formula	symmetry	functional	result
Cu$_5$Pd	No. 12	PET-MAD-S 1.6 (machine-learned potential)	conventional cell volume (Z = 2) 146.0 Å³; volume per atom 12.17 Å³
C$_6$MoNb$_2$TaTi$_2$	No. 5	HSE06	cell volume V 252.3 Å³; number of atoms in the cell 24
CuPt$_2$Zn	No. 225	PBEsol	cell volume V 216.0 Å³; number of atoms in the cell 16; volume per atom 13.50 Å³
As$_2$CeLiPd$_2$	No. 164	r2SCAN	unit cell volume (Z = 1) 108.4 Å³
MgTi3Ir2NiIn2	Amm2	r²SCAN+rVV10	unit cell volume 290.0 Å³; number of formula units Z 2
Ir$_2$PtSi$_2$	No. 164	LDA	unit cell volume (5 atoms) 71.56 Å³
PdRuTi$_4$	No. 123	r2SCAN	unit cell volume (6 atoms) 92.94 Å³
Zr4N4BrClI2	Ama2	PET-OMat-S+D3(BJ) (machine-learned potential)	unit cell volume 1082 Å³; number of formula units Z 4